Computed values

| Formula | Space group | Functional | Remark | Result |
|---|---|---|---|---|
| GaPdMg₃ | Pm, #6 | r2SCAN | - | bare intraband plasma frequency ħω_p 4.97 eV; minimum Drude plasma frequency over polarization directions 4.32 eV; lowest-energy plasmon 12.28 eV; −ε′/ε″ (633 nm) 0.70; absorptance averaged over the solar spectrum in the opaque limit 27 %; luminous transmittance of a 10 nm thick film 18 % |
| WMoCr | P4/nmm | MACE-MPA-0 (machine-learned potential) | - | second-order elastic constant C44 84.85 GPa; polycrystalline Poisson's ratio ν (Hill average) 0.336; polycrystalline longitudinal elastic wave velocity vl 5.987 km s⁻¹; isotropic aggregate VS 2.974 km s⁻¹; elastic-constant Debye temperature TD 406.7 K |
| Sc₃Si₅/Ga₂AsSb (110) | - | r²SCAN with HSE06 band edges | this method failed a lab check: a barrier's change between two contacts on one III–V crystal; this method failed a lab check: a barrier's change between two nitrides or other such compounds on Si or Ge | φBn 0.0411 eV; φBp 0.370 eV |
| ScLi₂NaP₂ | P3̄m1, #164 | mBJ | - | mh* (harmonic average over directions) 0.446 m_0 |